First-principles data

r²SCAN+U+rVV10 gives Rb2InTiBr6 in P21/c an E_hull of 27 meV/atom and a ρ of 3.97 g/cc.

r²SCAN+rVV10 shifted to the HSE06 gap predicts that PtAuCl₄ in P1̄ has a calculated optical absorption onset relative to E_g of 0.16 eV, a direct optical absorption onset E_onset at 10 μm⁻¹ of 1.63 eV and an ideal solar cell efficiency for a 0.5 μm thick absorber with direct absorption only of 27.3 %.

r²SCAN+U+rVV10 predicts that K2MnBr5 in I4mm has an electron eff. mass (ab plane) of 1.1 mₑ and an electron effective mass along c of 21 mₑ.

DFT (PBEsol) predicts that TlSbF₆ (thallium(I) hexafluoroantimonate) in C2/m has an average nearest-neighbor distance at the 6-coordinate Tl site of 2.758 Å.

r²SCAN+U gives gamagarite (Ba₂FeV₂O₈(OH)) (remark: has imaginary modes; without LO-TO splitting) a top zone-centre optical mode of 3339 1/cm.

DFT (PBEsol) predicts that a P-for-N substitution (P_N) in TiWN in I4₁md (1 in 10) has a DOS within ~0.4 eV of E_F of 0.591 states/eV per atom.

r2SCAN meta-GGA predicts that BaLa₂ZnS₅ in I4/mcm has a lattice vibrational free energy at 50 K of 30 meV/atom, a lattice vibrational free energy at 100 K of 25 meV/atom, a lattice vibrational free energy at 200 K of 5 meV/atom, a lattice vibrational free energy at 298 K of -27 meV/atom, a lattice vibrational free energy at 600 K of -167 meV/atom and a lattice vibrational free energy at 1000 K of -411 meV/atom.

HSE06+D3(BJ) gives AsSe in F-43m (at 4.5 GPa) (remark: doubtful: it includes the strain energy of another functional's geometry) an enthalpy with the Cmc21 phase taken as zero of 659.5 meV/atom.

r²SCAN+rVV10 predicts that a 2D form of GeSbTe₃ in R3m (3 layers) has a cleavage energy E_cl of 0.40 J/m^2.

r2SCAN meta-GGA predicts that PdSn2 in Pm-3m has a ρ of 8.51 g/cc, an energy above the convex hull of competing phases of 76 meV/atom, a cohesive energy (E_coh) of 3.80 eV atom⁻¹ and a DOS(E_F) of 0.28 per eV per atom.

r²SCAN+rVV10 gives BaCuTaSe₄ in P2₁/m a calculated E_g (direct) of 1.38 eV and a bandgap calculated with spin–orbit coupling (SOC) of 1.22 eV.

PET-OMAD-S (machine-learned potential) gives V₃SbRh₁₂ in Im3̄m a G_H of 142.2 GPa, an E_Hill of 358.2 GPa, a highest Γ-point phonon frequency of the simulation cell of 252.0 1/cm, a VRh₃–SbRh₃ mixing energy (Pm3̄m endmembers as reference) of -3.072 meV/atom, a VRH Poisson's ratio of 0.259 and a polycrystalline P-wave velocity of 6.169 km/s.

r2SCAN meta-GGA predicts that MgNi₂RhC in P4/mmm has a bulk modulus of 194 GPa.

r²SCAN with HSE06 band edges predicts that a missing In atom (v_In) in cubic zinc thioindate in Fd3̄m (remark: further charges may be stable) has an emission linewidth at 300 K for electron capture by the +2 charge state of 0.45 eV.

r2SCAN meta-GGA predicts that Al2ZrO5 in Cmcm has a net magnetic moment μ of 0.00 μB per atom.

the study of a defect in HSE06 (on r²SCAN's structures) gives a F-for-O substitution (F_O) in Ba₂Ti₃Nb₄O₁₈ in P2₁/c a HSE06 trap depth of the deepest defect level, relative to the nearest band edge of 0.23 eV and a HSE06 dopant donor ionization energy E_C − E_D of 0.23 eV.

r²SCAN+rVV10 predicts that AsSe6IF6 in P2/c has an I quadrupolar coupling magnitude of 2367 MHz and a max. NQR freq. (I) of 710 MHz.

r2SCAN meta-GGA gives CaNb3C3 in I4132 a shear modulus of 122 GPa and an elastic modulus of 299 GPa.

r²SCAN+rVV10 predicts that the (0001) surface plane of HgGa₂Se₂ in R3̄m (Se termination above Ga, from the bulk band edges) has a surface electron affinity of 3.93 eV.

HSE06 hybrid DFT gives Rb₂CaV₃F₁₂ in R3̄m a calculated E_g (one spin channel) of 8.81 eV.

HSEsol predicts that the (010) surface of Ge2Sb2SeTe4 in Cm (8.9 Å film) has a surface electron affinity of 4.57 eV.

r2SCAN meta-GGA gives Zr₂N in R3̄m a lowest zone-centre optic mode frequency (negative when imaginary) of 157.9 1/cm.

r2SCAN meta-GGA gives Co2GaAl in P4/mmm a site magnetic moment (max.) of 0.64 μB, a magnetization of 0.00 T, a magnitude of the spin polarisation of the Fermi-level density of states of 0.00 % and an energy by which FM order is favored over the best competing order of -34 meV per magnetic atom.

r²SCAN+rVV10 predicts that CdBeTe₂ in I4̄2d has a volume per atom of 27.8 A^3/atom.